Computed values

Ba2LaSbO6 (Fm-3m)
functional: DFT-r2SCAN
unit cell volume: 651.2 Å³
number of atoms in the cell: 40